Task: estimate the PBEsol with the coupling to phonons result for LuPd2Sn (Fm-3m).
Answer: electronic heat capacity coefficient γ_el 6.81 mJ/(mol K²)

Task: estimate the PBEsol with the coupling to phonons result for barium monogermanide (Cmcm, #63).
Answer: electronic heat capacity coefficient γ_el 1.89 mJ/(mol K²)

Q: What does PBEsol with the coupling to phonons give for LiRu2Rh2 (R-3m, #166)?
A: The electronic heat capacity coefficient γ_el is 10.58 mJ/(mol K²).

Task: estimate the PBEsol with the coupling to phonons result for Mg2Cu3Zn (R-3m, #166).
Answer: electronic heat capacity coefficient γ_el 6.41 mJ/(mol K²)